DFT results

formula	symmetry	case	functional	remark	result
ZrCo4Ag	F-43m	-	r²SCAN	-	wavelength (dip in reflectance) 400 nm; reflectance (dip in reflectance) 50 %
Hf2Rh5Pt	Pbam	-	r²SCAN	-	resistivity times mean free path along worst axis 10.9 ×10⁻¹⁶ Ω m²
Sr4Au2O	I4/mmm	-	r²SCAN	-	field gradient Vzz (O) 3.72 ×10²¹ V/m²; field gradient's asymmetry (O) 0.00; quadrupole coupling size (O) 2.30 MHz; highest NQR line (O) 0.690 MHz
tetragonal ZnIn2SnAs4	#121	p-type carriers	r2SCAN with spin–orbit coupling	The undoped crystal's own electrons and holes change the coefficient by 10 μV/K or more up to 10¹⁸ per cm³ at 300 K, up to 10¹⁹ at 600 K and up to 10¹⁹ at 900 K, and the second set's often at heavier doping and lower temperature too. Those values, of which some even have their sign reversed, hang on the gap, and on giving electrons and holes the same relaxation time. r2SCAN usually makes a gap too narrow. HSE06 gives these bands a gap of 0.49 eV	Seebeck coefficient at 900 K (doping 1e+18 per cm³) -67 μV/K; Seebeck coefficient at 900 K (doping 1e+19 per cm³) 161 μV/K; Seebeck coefficient at 900 K (doping 1e+20 per cm³) 242 μV/K; Seebeck coefficient at 900 K (doping 1e+21 per cm³) 106 μV/K